First-principles data

Task: estimate the DFT (r2SCAN) result for Pt$_{5}$V (space group Cmmm).
Answer: E$_{hull}$ 0.0 meV atom⁻¹, atomisation energy per atom 5.90 eV per atom, DOS(E$_{F}$) 1.08 per eV per atom, band-structure Sommerfeld coefficient γ$_{band}$ 15.24 mJ/(mol K²), density 19.02 g/cm³ and DFT+SOC formation energy -0.376 eV per atom